{"formula": "AlRbSiO4", "sg": "P6_3, No. 173", "xc": "r2SCAN meta-GGA", "unit cell volume (Z = 2) [Å³]": 211.5}
{"formula": "CuTmAs2", "sg": "P4/nmm, No. 129", "xc": "r2SCAN meta-GGA", "unit cell volume [Å³]": 144.6, "number of atoms in the cell": 8}
{"formula": "Pd12NbSc3", "sg": "P4/mmm, No. 123", "xc": "r2SCAN meta-GGA", "cell volume V [Å³]": 249.1, "number of formula units Z": 1}
{"formula": "Nb7S12", "sg": "C2/m, No. 12", "xc": "r²SCAN+D3(BJ)", "volume of the conventional unit cell (Z = 2) [Å³]": 702.6}
{"formula": "As2Te3", "sg": "P2_1/c, No. 14", "xc": "r²SCAN+rVV10", "volume of the conventional unit cell [Å³]": 617.0, "number of atoms in the cell": 20, "volume per atom [Å³]": 30.85}
{"formula": "Re7Nb6", "sg": "R-3m, No. 166", "xc": "PET-OMat-S (machine-learned potential)", "cell volume (hexagonal axes) [Å³]": 662.1, "number of formula units Z": 3}
{"formula": "tetragonal NbNaO3", "sg": "P4/mbm, No. 127", "xc": "DFT (PBEsol)", "volume of the conventional unit cell (10 atoms) [Å³]": 118.0}
{"formula": "TaCo", "sg": "P-6m2", "xc": "EAM (force field)", "unit-cell volume (2 atoms) [Å³]": 27.85}